Calculated properties

PBEsol gives Co2ZrSnH6 (Amm2) a cell volume of 168.9 Å³ and a number of atoms in the cell of 20.

AM05 predicts that Au4Pb4Bi3Sb (P-43m) has a conventional cell volume (Z = 1) of 330.1 Å³.

MACE-MPA-0 (machine-learned potential) gives silicon dioxide (P21/c) (remark: doubtful: the cells may differ in a second way, such as a distortion that only some of them made, so their differences needn't come from the stated change) a conventional cell volume (24 atoms) of 374.4 Å³ and a volume per atom of 15.60 Å³.

HSE06 gives Sr2ZnHgO4 (P2/m) a cell volume V of 159.0 Å³ and a number of formula units Z of 1.

PET-OMAD-S+D3(BJ) (machine-learned potential) gives LiH2N (C2/c) a unit-cell volume of 120.4 Å³ and a number of formula units Z of 4.

PBEsol predicts that VTaN2 (P-3m1) has a unit cell volume (Z = 1) of 38.51 Å³.

PBEsol gives CuIn3 (P63/mmc) a cell volume V (8 atoms) of 174.9 Å³.

PET-OMat-S (machine-learned potential) predicts that Ta3As5 (Pmmm) has a unit cell volume (Z = 1) of 137.6 Å³ and a volume per atom of 17.21 Å³.

PBE+D3(BJ) predicts that SnS2 (Fd-3m) has a volume of the conventional unit cell of 1129 Å³ and a number of atoms in the cell of 48.

r2SCAN gives Co2NiAl3 (Cmcm) a volume of the conventional unit cell (24 atoms) of 277.9 Å³.

LDA gives B1 scandium antimonide a unit-cell volume (Z = 4) of 188.6 Å³.

r2SCAN predicts that Mg4PtSi2 (R-3m) has a cell volume (hexagonal axes) of 422.9 Å³ and a number of formula units Z of 3.

PET-OMat-S (machine-learned potential) predicts that Rh4Ni (Immm) has a cell volume (10 atoms) of 134.7 Å³.

PBE gives TiWCo3Ni3 (Pmm2) a cell volume V of 93.42 Å³, a number of formula units Z of 1 and a volume per atom of 11.68 Å³.

PBE gives Ta2Co5Ga2Ge3 (Cmcm) a cell volume (48 atoms) of 679.7 Å³ and a volume per atom of 14.16 Å³.

EAM (force field) gives metallic lead (Fm-3m) a unit cell volume of 118.4 Å³ and a number of atoms in the cell of 4.

PET-OMat-S (machine-learned potential) predicts that potassium tin tribromide (R3c) has a unit cell volume (hexagonal axes) of 1181 Å³ and a number of formula units Z of 6.

PBE+U gives PtFe4O5 (P2/m) a unit cell volume of 256.8 Å³ and a number of formula units Z of 2.

r2SCAN predicts that Cs2AgAlCl6 (Fm-3m) has a volume of the unit cell of 1071 Å³ and a number of formula units Z of 4.

r2SCAN+U gives MgFe(SO4)2 (C2/m) a unit cell volume of 271.4 Å³, a number of formula units Z of 2 and a volume per atom of 11.31 Å³.

r2SCAN gives rhodium monoarsenide (P63/mmc) a cell volume V of 64.53 Å³ and a number of formula units Z of 2.

r2SCAN predicts that MnTh2N4 (I4/mmm) has a conventional cell volume of 181.3 Å³ and a number of formula units Z of 2.

r2SCAN gives Lu2Mo4O15 (P21/c) a unit-cell volume (42 atoms) of 646.8 Å³.

PBEsol gives In2AlSb3 (C2/m) a unit cell volume of 303.5 Å³ and a number of formula units Z of 2.